First-principles data

- Ba₈Rh₂O (space group No. 12): r2SCAN+rVV10 E_exfol 35.8 meV/Å², E_exf 212 meV per atom, E_exf (lower-energy stacking) 36.4 meV/Å², Fermi-level DOS of the isolated layer 0.55 per eV per atom, work function of the layer 2.55 eV
- YbBiBr6 (space group R3): r2SCAN+rVV10 E_exfol 10.8 meV/Å², E_exf 59 meV per atom, monolayer ionization energy 7.41 eV